ordered CuAlTe₁.₅Se₀.₅ in C2, No. 5 by r2SCAN+rVV10 and r2SCAN (remark: signs depend on the cell's orientation) -> piezoelectric modulus d34 0.5 pC/N, piezoelectric modulus d36 -0.2 pC/N